## Sr2Pt4Si3 (I-4m2)
r2SCAN meta-GGA results
energy above the hull (EAH): 98 meV/atom
cohesive energy Ec: 5.40 eV per atom
DOS at EF: 0.56 per eV per atom
bare Sommerfeld coefficient: 11.88 mJ/(mol K²)
crystal density: 9.85 g/cm³
formation energy with SOC: -0.899 eV per atom

## Ga2Ni9S2 (#119)
r2SCAN meta-GGA results
energy above the hull (EAH): 5 meV/atom
cohesive energy Ec: 4.45 eV per atom
DOS at EF: 0.61 per eV per atom
bare Sommerfeld coefficient: 18.6 mJ/(mol K²)
crystal density: 7.81 g/cm³

## Ta2CoRh (P4/mmm)
r2SCAN meta-GGA results
energy above the hull (EAH): 69 meV/atom
cohesive energy Ec: 6.82 eV per atom
DOS at EF: 0.62 per eV per atom
bare Sommerfeld coefficient: 5.84 mJ/(mol K²)
crystal density: 14.49 g/cm³
formation energy with SOC: -0.300 eV per atom

## BiSn2Mg2 (#11)
r²SCAN+rVV10 results
energy above the hull (EAH): 143 meV/atom
cohesive energy Ec: 2.67 eV per atom
DOS at EF: 0.39 per eV per atom
bare Sommerfeld coefficient: 4.60 mJ/(mol K²)
crystal density: 6.27 g/cm³
formation energy with SOC: -0.044 eV per atom

## Co2Ta4C (#227)
r2SCAN meta-GGA results
energy above the hull (EAH): 22 meV/atom
cohesive energy Ec: 7.38 eV per atom
DOS at EF: 0.58 per eV per atom
bare Sommerfeld coefficient: 9.59 mJ/(mol K²)
crystal density: 14.43 g/cm³
formation energy with SOC: -0.405 eV per atom

## Mg6Ag10In (P-31m)
r2SCAN meta-GGA results
energy above the hull (EAH): 66 meV/atom
cohesive energy Ec: 2.54 eV per atom
DOS at EF: 0.31 per eV per atom
bare Sommerfeld coefficient: 12.2 mJ/(mol K²)
crystal density: 7.09 g/cm³

## Ru19Tb5P12 (#189)
r2SCAN meta-GGA results
energy above the hull (EAH): 0.0 meV/atom
DOS at EF: 0.42 per eV per atom
bare Sommerfeld coefficient: 36.0 mJ/(mol K²)
crystal density: 9.63 g/cm³

## cubic Laves phase Al2Lu
r2SCAN meta-GGA results
energy above the hull (EAH): 0.0 meV/atom
cohesive energy Ec: 4.38 eV per atom
DOS at EF: 0.56 per eV per atom
bare Sommerfeld coefficient: 3.99 mJ/(mol K²)
crystal density: 6.65 g/cm³
experiment: Sommerfeld coefficient = 5.61 mJ/(mol K²), density = 6.552 g/cm³ (X-ray density)

## ZnIr4Y2Si3 (#115)
r2SCAN meta-GGA results
energy above the hull (EAH): 13 meV/atom
cohesive energy Ec: 6.26 eV per atom
DOS at EF: 0.65 per eV per atom
bare Sommerfeld coefficient: 15.3 mJ/(mol K²)
crystal density: 10.87 g/cm³
formation energy with SOC: -1.021 eV per atom

## Rh4Ti3As4 (#6)
r2SCAN meta-GGA results
energy above the hull (EAH): 123 meV/atom
cohesive energy Ec: 5.11 eV per atom
DOS at EF: 0.84 per eV per atom
bare Sommerfeld coefficient: 21.7 mJ/(mol K²)
crystal density: 8.03 g/cm³

## Bi4ZnAu3Ba2 (#115)
r²SCAN+rVV10 results
energy above the hull (EAH): 64 meV/atom
cohesive energy Ec: 3.31 eV per atom
DOS at EF: 0.21 per eV per atom
bare Sommerfeld coefficient: 5.0 mJ/(mol K²)
crystal density: 10.31 g/cm³
formation energy with SOC: -0.505 eV per atom

## Al2Ir2Mn2VTa (#115)
r2SCAN meta-GGA results
energy above the hull (EAH): 46 meV/atom
cohesive energy Ec: 5.65 eV per atom
DOS at EF: 0.04 per eV per atom
bare Sommerfeld coefficient: 0.80 mJ/(mol K²)
crystal density: 12.1 g/cm³
formation energy with SOC: -0.590 eV per atom

## YHfAl4 (F-43m)
r2SCAN meta-GGA results
energy above the hull (EAH): 43 meV/atom
cohesive energy Ec: 4.64 eV per atom
DOS at EF: 0.27 per eV per atom
bare Sommerfeld coefficient: 3.78 mJ/(mol K²)
crystal density: 5.59 g/cm³
formation energy with SOC: -0.503 eV per atom

## GaPt7Ca2Si3 (#119)
r2SCAN meta-GGA results
energy above the hull (EAH): 63 meV/atom
cohesive energy Ec: 5.58 eV per atom
DOS at EF: 0.23 per eV per atom
bare Sommerfeld coefficient: 7.0 mJ/(mol K²)
crystal density: 11.91 g/cm³
formation energy with SOC: -0.877 eV per atom

## Sn3Pd12Ca (#123)
r2SCAN meta-GGA results
energy above the hull (EAH): 17 meV/atom
cohesive energy Ec: 4.32 eV per atom
DOS at EF: 0.39 per eV per atom
bare Sommerfeld coefficient: 14.7 mJ/(mol K²)
crystal density: 10.65 g/cm³
formation energy with SOC: -0.496 eV per atom

## Sn3GaPd4Ba2 (#115)
r2SCAN meta-GGA results
energy above the hull (EAH): 36 meV/atom
cohesive energy Ec: 4.03 eV per atom
DOS at EF: 0.64 per eV per atom
bare Sommerfeld coefficient: 15.2 mJ/(mol K²)
crystal density: 7.85 g/cm³
formation energy with SOC: -0.719 eV per atom

## Np2AsON (#156)
r2SCAN meta-GGA results
energy above the hull (EAH): 0.0 meV/atom
cohesive energy Ec: 5.97 eV per atom
DOS at EF: 0.17 per eV per atom
bare Sommerfeld coefficient: 2.05 mJ/(mol K²)
crystal density: 10.95 g/cm³
formation energy with SOC: -2.137 eV per atom

## GaMnTaC (#164)
r2SCAN meta-GGA results
energy above the hull (EAH): 115 meV/atom
cohesive energy Ec: 5.76 eV per atom
DOS at EF: 0.36 per eV per atom
bare Sommerfeld coefficient: 3.36 mJ/(mol K²)
crystal density: 10.25 g/cm³
formation energy with SOC: -0.348 eV per atom

## Au10BaSb (#47)
r2SCAN meta-GGA results
energy above the hull (EAH): 82 meV/atom
cohesive energy Ec: 3.42 eV per atom
DOS at EF: 0.34 per eV per atom
bare Sommerfeld coefficient: 9.7 mJ/(mol K²)
crystal density: 14.44 g/cm³
formation energy with SOC: -0.186 eV per atom

## Ga4PtRh7 (#2)
r2SCAN meta-GGA results
energy above the hull (EAH): 88 meV/atom
cohesive energy Ec: 5.01 eV per atom
DOS at EF: 0.70 per eV per atom
bare Sommerfeld coefficient: 19.7 mJ/(mol K²)
crystal density: 11.81 g/cm³
formation energy with SOC: -0.412 eV per atom

## ScPt3Al2 (P63/mmc)
r2SCAN meta-GGA results
energy above the hull (EAH): 0.0 meV/atom
cohesive energy Ec: 5.95 eV per atom
DOS at EF: 0.24 per eV per atom
bare Sommerfeld coefficient: 3.36 mJ/(mol K²)
crystal density: 11.88 g/cm³
formation energy with SOC: -1.221 eV per atom

## Al20Cr2U (#227)
r2SCAN meta-GGA results
energy above the hull (EAH): 0.0 meV/atom
cohesive energy Ec: 3.81 eV per atom
DOS at EF: 0.47 per eV per atom
bare Sommerfeld coefficient: 25.3 mJ/(mol K²)
crystal density: 3.99 g/cm³
formation energy with SOC: -0.145 eV per atom

## Sc8AsP3Te3 (#166)
r2SCAN meta-GGA results
energy above the hull (EAH): 82 meV/atom
cohesive energy Ec: 4.90 eV per atom
DOS at EF: 0.50 per eV per atom
bare Sommerfeld coefficient: 17.7 mJ/(mol K²)
crystal density: 4.42 g/cm³
formation energy with SOC: -1.428 eV per atom

## Pd9TaSc2 (#123)
r2SCAN meta-GGA results
energy above the hull (EAH): 0.0 meV/atom
cohesive energy Ec: 5.18 eV per atom
DOS at EF: 0.15 per eV per atom
bare Sommerfeld coefficient: 4.2 mJ/(mol K²)
crystal density: 10.97 g/cm³
formation energy with SOC: -0.767 eV per atom

## Cu7Rh (#225)
r2SCAN meta-GGA results
energy above the hull (EAH): 2 meV/atom
cohesive energy Ec: 4.09 eV per atom
DOS at EF: 0.46 per eV per atom
bare Sommerfeld coefficient: 8.64 mJ/(mol K²)
crystal density: 9.62 g/cm³

## AlLaCa2O (#123)
r2SCAN meta-GGA results
energy above the hull (EAH): 37 meV/atom
cohesive energy Ec: 4.35 eV per atom
DOS at EF: 0.15 per eV per atom
bare Sommerfeld coefficient: 1.80 mJ/(mol K²)
crystal density: 3.69 g/cm³

## AlTi2N (#166)
r2SCAN meta-GGA results
energy above the hull (EAH): 68 meV/atom
cohesive energy Ec: 5.66 eV per atom
DOS at EF: 0.44 per eV per atom
bare Sommerfeld coefficient: 4.12 mJ/(mol K²)
crystal density: 4.31 g/cm³
experiment: AlTi2N (H phase, P63/mmc): density = 4.29 g/cm³ (from X-ray lattice parameters); AlTi2N (MAX phase, P63/mmc): Sommerfeld coefficient = 5.92 mJ/(mol K²) (low-temperature heat capacity)

## Al7Cu2Hf3 (#166)
r2SCAN meta-GGA results
energy above the hull (EAH): 55 meV/atom
cohesive energy Ec: 4.74 eV per atom
DOS at EF: 0.39 per eV per atom
bare Sommerfeld coefficient: 10.9 mJ/(mol K²)
crystal density: 7.34 g/cm³
formation energy with SOC: -0.400 eV per atom

## Sc12PdIn3 (P4/mmm)
r2SCAN meta-GGA results
energy above the hull (EAH): 73 meV/atom
cohesive energy Ec: 4.07 eV per atom
DOS at EF: 0.80 per eV per atom
bare Sommerfeld coefficient: 30.1 mJ/(mol K²)
crystal density: 4.57 g/cm³

## In2ScCa (#225)
r2SCAN meta-GGA results
energy above the hull (EAH): 80 meV/atom
cohesive energy Ec: 3.22 eV per atom
DOS at EF: 0.50 per eV per atom
bare Sommerfeld coefficient: 4.76 mJ/(mol K²)
crystal density: 5.23 g/cm³

## ZnPdCoZr (#216)
r2SCAN meta-GGA results
energy above the hull (EAH): 38 meV/atom
cohesive energy Ec: 4.44 eV per atom
DOS at EF: 0.37 per eV per atom
bare Sommerfeld coefficient: 3.52 mJ/(mol K²)
crystal density: 8.75 g/cm³

## Zr3GeP (#63)
r2SCAN meta-GGA results
energy above the hull (EAH): 78 meV/atom
cohesive energy Ec: 5.93 eV per atom
DOS at EF: 0.66 per eV per atom
bare Sommerfeld coefficient: 7.75 mJ/(mol K²)
crystal density: 6.24 g/cm³